First-principles data

Calculations on Ce at a substitutional site (Ce<sub>Si</sub>) in diamond cubic Si (in the growth that favours it most) with r2SCAN with HSE06 band edges yield an E<sub>form</sub> (E<sub>F</sub> at midgap) of 4.14 eV.
Calculations on Zr(PO<sub>4</sub>)F in No. 15 with r2SCAN yield an electric field gradient V<sub>zz</sub> at F of 6.77 ×10²¹ V/m² and an asymmetry parameter of the electric field gradient at F of 0.21.
When unstrained SnO2 (P42/mnm) is measured, the electron mass is 0.3 m_e (density-of-states). Calculations on rutile SnO2 in P42/mnm (+1.5% biaxial strain in the (100) plane) with WC (remark: doubtful: the gap is so narrow that the bands may be inverted) yield a CBM effective mass of 0.16 m₀.
Calculations on MgSeO<sub>4</sub> in No. 63 (at 300 K) with r2SCAN yield a frequency at 50% cumulative lattice thermal conductivity for 100 nm grains of 106 1/cm and a frequency at 90% cumulative lattice thermal conductivity for 100 nm grains of 240 1/cm.